Mn2Ni5O8 (Immm); r2SCAN+U; V/N: 9.9 Å^3/atom
HfLi2TeO6 (R3); PBEsol; mean linear thermal expansion coefficient at 300 K (full QHA, PBEsol): 11.2 ppm/K; fraction of the positive contribution to thermal expansion canceled by modes with negative Grüneisen parameters at 300 K (PBEsol): 0.0 %
SiO2 (I-4m2); r2SCAN+rVV10; magnetic moment: 0.00 μB/atom
Zr2SnC MAX phase (P63/mmc); r2SCAN; D_calc: 7.19 g/cm3; ΔE vs. competing phases: -17 meV atom⁻¹; atomisation energy per atom: 6.44 eV atom⁻¹; DOS at EF: 0.39 per eV per atom [lab value: density 7.16 g/cm³ (211 MAX phase, theoretical density from lattice parameters)]
Li2ZnSiS4 (Pmn21); r2SCAN; ΔEf: -1.17 eV atom⁻¹
TeSe2 (C2); r2SCAN+D3; D_calc: 5.45 g/cm3; ΔE vs. competing phases: -5 meV atom⁻¹
Pt6Ni3Sr2B6 (P6/mmm); r2SCAN; V/N: 14.2 Å^3/atom
PdBaO2 (Cmcm); r2SCAN+rVV10; V/N: 17.3 Å^3/atom